Simulation summary

Crystal & Space group & Theory & Remark & Result \\
\hline
CaPtIn5 & P4/mmm, No. 123 & r2SCAN & - & volume of the unit cell 166.1 Å³; number of atoms in the cell 7 \\
Li2CaTe2 & P-3m1, No. 164 & r2SCANh & - & volume of the unit cell (5 atoms) 133.6 Å³; volume per atom 26.72 Å³ \\
LaY2TiO & P4/mmm, No. 123 & SCAN & - & volume of the unit cell (Z = 1) 113.6 Å³ \\
CSi3 & P-4m2 & rSCAN & - & volume of the unit cell (4 atoms) 58.79 Å³ \\
WMoS2Se2 & P-6m2, No. 187 & GFN1-xTB (tight binding) & doubtful: it relaxed to a cell whose proportions differ from the given one's by over 8% & volume of the unit cell 109.0 Å³; number of formula units Z 1 \\
MgZn2Se3 & I-4m2, No. 119 & optPBE-vdW & - & volume of the unit cell (12 atoms) 299.1 Å³ \\
Ta3Ag & Pm-3n & r2SCAN & - & volume of the unit cell 142.1 Å³; number of atoms in the cell 8 \\
TaPt2S3Se3 & P3m1 & rev-vdW-DF2 & - & volume of the unit cell 184.5 Å³; number of atoms in the cell 9 \\
Pb3Zn4Te7 & Cm, No. 8 & PBE0 & - & volume of the unit cell (28 atoms) 994.7 Å³ \\
MgMn3Ge2O8 & C2/m & PBE+U & - & volume of the unit cell 347.5 Å³; number of atoms in the cell 28 \\
Sc3AlN & P63/mmc & rev-vdW-DF2 & - & volume of the unit cell 175.1 Å³; number of formula units Z 2 \\
rubidium hexachlorotellurate (Rb2TeCl6) & Fm-3m, No. 225 & LDA & - & volume of the unit cell (36 atoms) 966.4 Å³ \\
diboron tetrafluoride (B2F4) & P21/c, No. 14 & optB86b-vdW & - & volume of the unit cell 160.7 Å³; number of atoms in the cell 12 \\
Li4CS6O & P31m & PBE+D3 & - & volume of the unit cell (Z = 1) 185.0 Å³ \\
Ba2TcH7 & Cm & PBEsol & - & volume of the unit cell 274.8 Å³; number of formula units Z 2; volume per atom 13.74 Å³ \\
MnFCl & F-43m, No. 216 & PBE & not the ground state & volume of the unit cell (Z = 4) 197.8 Å³ \\